Simulation summary

Compound; Symmetry; Theory; Result
orthorhombic Ga2GeLi2S6; Fdd2, #43; r²SCAN; unit cell volume (Z = 8) 1921 Å³
In2S2Te; I41md; LDA; "unit cell volume 590.4 Å³; number of formula units Z 4"
CaThAl4; P6/mmm; r²SCAN; unit cell volume (Z = 1) 145.7 Å³
Sc3AsS2; Immm; r2SCAN+rVV10; "unit cell volume 221.6 Å³; number of formula units Z 2"
orthorhombic ordered PbSe0.5Te0.5; Imma, #74; PBEsol; unit cell volume (32 atoms) 989.9 Å³
triclinic AsGa4In2NP4; P1, #1; r²SCAN; "unit cell volume 246.2 Å³; number of atoms in the cell 12; volume per atom 20.52 Å³"
rhombohedral AlSbTeZn; R3m, #160; HSE06; unit cell volume (hexagonal axes, Z = 3) 350.0 Å³
cubic BiInNi; F-43m, #216; LDA; "unit cell volume 249.4 Å³; number of formula units Z 4"
tetragonal B2BaC2; I4/mcm, #140; r²SCAN; "unit cell volume (Z = 4) 266.0 Å³; volume per atom 13.30 Å³"
tetragonal HfRh; P4/mmm, #123; r²SCAN; unit cell volume (Z = 1) 34.23 Å³
hexagonal S2SnZn; P-6m2, #187; rev-vdW-DF2; "unit cell volume 218.7 Å³; number of atoms in the cell 8"
trigonal S3TaTeTi; P3m1, #156; PBE+D3(BJ); "unit cell volume 120.6 Å³; number of formula units Z 1"